[hybrid DFT (HSE06)] tetragonal SrMg2Zn2 [I4/mmm]: calculated band gap = 0.0 eV
[r²SCAN with spin–orbit coupling] monoclinic Al3BN4 [Cm], p-type conduction: maximum PF/τ at room temperature with a Seebeck coefficient of at least 100 μV/K in magnitude = 12 ×10¹⁰ W/(m K² s)
[DFT (r2SCAN)] orthorhombic TiW [Amm2]: ρλ figure of merit along the worst transport axis = 11.9 ×10⁻¹⁶ Ω m²
[DFT (r2SCAN)] tetragonal La2Pt4P3 [I-4m2]: average Bader volume of La = 19.7 Å³, average Bader volume of Pt = 21.2 Å³, average Bader volume of P = 15.2 Å³